Calculated properties

Q: What does r2SCAN+rVV10 give for BiAgBa<sub>2</sub> (Fm-3m)?
A: The ΔE<sub>f</sub> is -0.79 eV/atom.